First-principles data

At the GGA-PBEsol level, tetragonal Nb4N3 shows a total magnetic moment of 0.00 μB/formula unit.